First-principles data

beta-Sn2P2O7 (P-1) by r²SCAN → density 3.95 g/cm^3, signed distance to the hull of all other phases (positive above) -10 meV atom⁻¹, E_coh per atom 5.08 eV atom⁻¹ [lab value: Sn2P2O7 (amorphous): density = 4.009 g/cm³ (289.6 K, amorphous powder)]
UCa3Na2S6 (No. 12) by r²SCAN → heat of formation -2.07 eV atom⁻¹
Ir3Si2 (No. 12) by HSE → volume 14.0 Å³/atom
TiPO4F (No. 15) by r²SCAN → F 2p electron count per atom (filled states) 5.5, occupied F 2p band center relative to the valence band maximum -4.14 eV
ordered Mg1.5Zn0.5Sn (No. 72) by r²SCAN → DOS at E_F 0.28 per eV per atom
Zn6Au5Ir (No. 12) by r²SCAN → product of resistivity and electron mean free path along the least favourable axis 15.5 ×10⁻¹⁶ Ω m²
RuReO4 (P-421m), double counting: following, bands: r2scan, kelvin: 600 by r2SCAN+DMFT at 600 K → magnetic-ion PDOS normalized to the total DOS at the poorer DMFT gap edge (0 when the gap is absent or determined by a wide band) 0.00 %
CoPd5Si3 (I-4m2) by vdW-DF-cx → volume 14.7 Å³/atom
Mo3S4 (No. 148) by r²SCAN → ratio of absorption cross-section to particle volume for a small sphere suspended in water at wavelengths of 400 to 700 nm 12 μm²/μm³, ratio of absorption cross-section to particle volume for a small sphere suspended in water at wavelengths of 700 to 1350 nm 5.1 μm²/μm³
Ga2MgSe4 (No. 111) by PET-OMAD-S (machine-learned potential) → lowest optical phonon frequency at Γ (imaginary shown as negative) 73.20 cm⁻¹, lattice thermal conductivity (κ_xx + κ_yy + κ_zz)/3 at 300 K 7.811 W/mK, phonon thermal conductivity perpendicular to the c-axis at 300 K 9.321 W/mK, phonon thermal conductivity along the c-axis at 300 K 4.793 W/mK, orientation-averaged phonon thermal conductivity at 300 K for isotopically pure material 8.056 W/mK
Ge(110)–Pd3B interface by r²SCAN → interfacial energy σ -0.21 J/m2
Ru5Ta4Zr (No. 123) by r²SCAN → ħω_p (intraband, unscreened) 4.45 eV, lowest bare plasma energy over all polarisations 3.36 eV, position of the lowest plasmon resonance 15.65 eV, solar absorptivity of the opaque material 42 %, visible transmittance T_vis at a film thickness of 10 nm 18 %, hyperbolic window width 0.00 eV
AlNaI4 (No. 82) by PET-OMat-S (machine-learned potential) → heat of formation -1.03 eV atom⁻¹
C7H7IN2O3 (No. 2) by r2SCAN+rVV10 → energy above hull (E_hull) 412 meV atom⁻¹, E_coh per atom 4.65 eV atom⁻¹, density 2.26 g/cm^3, energy of formation including the spin-orbit interaction -0.153 eV atom⁻¹
NiLa3Ge3 (No. 12) by r²SCAN → Ge 4s electron count per atom (filled states) 1.4, occupied Ge 4s band centre relative to E_F -8.34 eV, Ge 4p electron count per atom (filled states) 2.8, occupied Ge 4p band centre relative to E_F -2.35 eV
ordered In3Se3.5S0.5 (No. 166), mid pair by PET-OMAD-S (machine-learned potential) (remark: doubtful: it includes the strain energy of another functional's geometry) → pair interaction energy (negative = attractive) -0.007 eV